1. AgCoSe4 in P2/m, no. 10: DFT-r2SCAN occupation n_3d per Co atom 7.7, centre of gravity of the occupied Co 3d states with respect to the Fermi energy -2.00 eV, occupation n_4d per Ag atom 9.5, centre of gravity of the occupied Ag 4d states with respect to the Fermi energy -5.01 eV, occupation n_4p per Se atom 4.3, centre of gravity of the occupied Se 4p states with respect to the Fermi energy -3.45 eV
2. YFe2O4 in P-1, no. 2: r²SCAN+U occupation n_4d per Y atom 1.2, Y 4d-band center vs. VBM (occupied states) -4.21 eV, occupation n_3d per Fe atom 5.9, Fe 3d-band center vs. VBM (occupied states) -5.16 eV, occupation n_2p per O atom 5.1, O 2p-band center vs. VBM (occupied states) -3.94 eV
3. CaSnVF6 in P-31c: r²SCAN+U occupation n_2p per F atom 5.7, F 2p-band center vs. VBM (occupied states) -6.14 eV
4. Ti4Ta2Nb2Mo in P-1, no. 2: DFT-r2SCAN occupation n_4d per Mo atom 5.5, centre of gravity of the occupied Mo 4d states with respect to the Fermi energy -1.84 eV
5. Sr2CuAu3Ga4 in P-4m2, no. 115: DFT-r2SCAN occupation n_4p per Ga atom 2.5, centre of gravity of the occupied Ga 4p states with respect to the Fermi energy -2.87 eV
6. AgAlF5 in Immm, no. 71: DFT-r2SCAN occupation n_4d per Ag atom 9.2, Ag 4d-band center vs. VBM (occupied states) -2.30 eV, occupation n_3p per Al atom 0.5, Al 3p-band center vs. VBM (occupied states) -4.68 eV, occupation n_2p per F atom 5.7, F 2p-band center vs. VBM (occupied states) -3.27 eV
7. La4Ni3FeO12 in P-1, no. 2: r²SCAN+U occupation n_3d per Fe atom 5.6, centre of gravity of the occupied Fe 3d states with respect to the Fermi energy -6.41 eV, occupation n_2p per O atom 4.9, centre of gravity of the occupied O 2p states with respect to the Fermi energy -3.08 eV
8. YRhCuSi2 in I-4m2, no. 119: DFT-r2SCAN occupation n_3p per Si atom 3.0, centre of gravity of the occupied Si 3p states with respect to the Fermi energy -3.71 eV
9. C10H11ClN3O4P in P-1: r²SCAN+rVV10 occupation n_2p per O atom 4.6, O 2p-band center vs. VBM (occupied states) -3.87 eV, occupation n_2p per N atom 3.3, N 2p-band center vs. VBM (occupied states) -5.94 eV, occupation n_3p per Cl atom 5.1, Cl 3p-band center vs. VBM (occupied states) -3.41 eV
10. HgGa2Te3S in P1, no. 1: r²SCAN+rVV10 occupation n_5d per Hg atom 10, Hg 5d-band center vs. VBM (occupied states) -6.74 eV, occupation n_4s per Ga atom 1.1, Ga 4s-band center vs. VBM (occupied states) -7.06 eV, occupation n_4p per Ga atom 1.9, occupation n_5s per Te atom 1.7
11. C2H10N2S4W in P212121: r²SCAN+rVV10 occupation n_2p per C atom 2.9, C 2p-band center vs. VBM (occupied states) -6.18 eV, occupation n_3p per S atom 4.6, S 3p-band center vs. VBM (occupied states) -1.67 eV
12. Tl3SeF in P21/m: r²SCAN+rVV10 occupation n_6s per Tl atom 1.7, Tl 6s-band center vs. VBM (occupied states) -4.94 eV, occupation n_6p per Tl atom 0.9, Tl 6p-band center vs. VBM (occupied states) -3.53 eV, occupation n_4p per Se atom 4.5, Se 4p-band center vs. VBM (occupied states) -2.10 eV